DFT results

[PBEsol+DMFT] NiCu [I41/amd], (001) surface, 8.7 Å film: γ = 39.08 mJ/(mol K²)
[r²SCAN] CeNi2Si2 [I4/mmm]: E_above_hull = 15 meV/atom, cohesion energy = 5.33 eV atom⁻¹, DOS at EF = 0.74 per eV per atom, γ_band = 8.80 mJ/(mol K²), density ρ = 6.78 g/cm3; vs lab value: Sommerfeld coefficient = 33 mJ/(mol K²)
[r2SCAN+rVV10] amorphous 54HfO2·40.2SiO2·5.8Al2O3 (remark: a learned potential made the glass): S_vib(300 K) = 2.10 k_B per atom, zero-point vibrational energy = 83.7 meV/atom
[r²SCAN] CuScZrSe4 [#74]: S_vib(50 K) = 28.0 J/(mol K), S_vib(100 K) = 88.9 J/(mol K), S_vib(200 K) = 186.2 J/(mol K), S_vib(298 K) = 250.6 J/(mol K), S_vib(600 K) = 369.6 J/(mol K), S_vib(1000 K) = 457.8 J/(mol K)